DFT-PBEsol predicts that W₂TeMoO₁₂ [Pmmm, no. 47] has a unit cell volume of 218.8 Å³ and a number of formula units Z of 1.
r2SCAN+U predicts that ordered Na₀.₅Li₀.₅NiO₂ [C2/m, no. 12] has a cell volume V (16 atoms) of 145.4 Å³.